rhombohedral CrNaSe₂ in R3̄m by OFR2 → M_tot 3.0 μB per formula unit
hessite (silver(I) telluride) by HSE06 hybrid DFT → M_tot 0.00 μB per formula unit
monoclinic NiCaH₃BP₂O₁₀ in C2/c by r2SCAN+U → M_tot 0.00 μB per formula unit
MgAl4 in P-3m1 by r2SCAN+rVV10 → M_tot 0.00 μB per formula unit